When Zr2CoRh (space group Pmn21) is calculated with r²SCAN, the elastic stiffness C11 is 206 GPa, the elastic stiffness C12 is 106 GPa, the elastic stiffness C13 is 135 GPa, the elastic stiffness C22 is 161 GPa, the elastic stiffness C23 is 126 GPa and the elastic stiffness C33 is 204 GPa.